| Compound | Symmetry | Functional | Remark | Result |
|---|---|---|---|---|
| KInSe2 | C2/c | vdW-DF-cx | - | unit cell volume (64 atoms) 2031 Å³ |
| Cs4HFCl2 | Cmmm | WC | - | unit cell volume (16 atoms) 490.5 Å³ |
| iron platinum (FePt) | Pm-3m | MACE-MPA-0 (machine-learned potential) | not the ground state | unit cell volume 28.98 Å³; number of formula units Z 1 |
| boron nitride (BN) | Fmm2 | DFT (LDA) | - | unit cell volume 69.94 Å³; number of formula units Z 4 |